Computed values

## Ba2InVO6 (Fm-3m), on the lattice of Ba2InTaO6
r2SCAN results
avg. NN distance rNN: 2.161 Å
mean bond length between the V site and its 6 nearest neighbours: 1.928 Å